DFT results

AgCuAuBr4 (I-4) by MACE-MPA-0 (machine-learned potential) (remark: doubtful: it relaxed to a cell whose proportions differ from the given one's by over 8%) => ΔEf -0.4 eV atom⁻¹
hexagonal Y₂Zn₆Ge₃ (yttrium zinc germanide) (P-62m, hexagonal) by DFT (r2SCAN) => ΔEf -0.4 eV atom⁻¹
tetragonal BaLa₂ZnO₅ (barium lanthanum zinc oxide) (I4/mcm, tetragonal) by HSE06+D3 => ΔEf -3.0 eV atom⁻¹
tetragonal intermetallic Fe₂AgGa₃ (P4/mmm, tetragonal) by MACE-MPA-0 (machine-learned potential) (remark: doubtful: it relaxed to a cell whose proportions differ from the given one's by over 8%) => ΔEf 0.0 eV atom⁻¹
trigonal K₂SeO₃ (P-3m1, trigonal) by DFT-PBEsol => ΔEf -1.5 eV atom⁻¹; vs experiment: K2SeO3 (phase not stated): formation enthalpy -981.09 kJ/mol (298.15 K, reaction calorimetry)
tetragonal Rb₄ZrS₄ (rubidium zirconium sulfide) (P4₂/nmc, tetragonal) by r2SCAN+rVV10 => ΔEf -1.6 eV atom⁻¹
orthorhombic InGa₃PAs₃ (Pmm2, orthorhombic) by DFT-PBEsol => ΔEf -0.3 eV atom⁻¹
Sc2PO (R-3m) by MACE-MPA-0 (machine-learned potential) => ΔEf -2.2 eV atom⁻¹
orthorhombic intermetallic La₂Rh₃Au₄ (Fmmm, orthorhombic) by DFT (r2SCAN) => ΔEf -0.6 eV atom⁻¹
LuMnSiO5 (C2/c) by DFT (r2SCAN) => ΔEf -3.0 eV atom⁻¹
orthorhombic Ag₂GeSbSe₄ (Pmn2₁, orthorhombic) by r2SCAN+rVV10 => ΔEf -0.2 eV atom⁻¹
monoclinic NaLiAu₂Pb₂Te₄ (P2, monoclinic) by DFT (r2SCAN) => ΔEf -0.5 eV atom⁻¹
CdSn2I6 (R-3) by r2SCAN+rVV10 => ΔEf -0.6 eV atom⁻¹
orthorhombic Ta₂ON₂ (Cmcm, orthorhombic) by DFT (r2SCAN) => ΔEf -1.7 eV atom⁻¹
trigonal EuGeTeO₆ (P312, trigonal) by DFT (r2SCAN) => ΔEf -1.9 eV atom⁻¹
cubic K₂YPuO₆ (potassium yttrium plutonium oxide) (Fm-3m, cubic) by r2SCAN+U => ΔEf -2.7 eV atom⁻¹